First-principles data

CuAu-ordered GaAlAs2, carriers: both by PBEsol, with HSE06's band energies -> electron mobility along the highest-mobility axis (full matrix elements) 1700 cm² V⁻¹ s⁻¹, electron mobility perpendicular to the c axis in a tetragonal, trigonal or hexagonal crystal 1600 cm² V⁻¹ s⁻¹, electron mobility along the c axis of a tetragonal, trigonal or hexagonal crystal 1700 cm² V⁻¹ s⁻¹, electron mobility weighted by the density-of-states effective mass to the power 3/2 260 cm² V⁻¹ s⁻¹, electron transport lifetime τ_tr 160 fs, magnitude of the Seebeck coefficient at an electron concentration of 10¹⁸ cm⁻³ in that model 290 uV/K